First-principles data

DD-RSH-CAM with spin-orbit coupling predicts that Ca$_{3}$O$_{11}$Ta$_{6}$ (P-3m1) has a theoretical difference between the lowest direct and fundamental band gaps (E$_{dir}$ − E$_{g}$) in DD-RSH-CAM of 0.48 eV.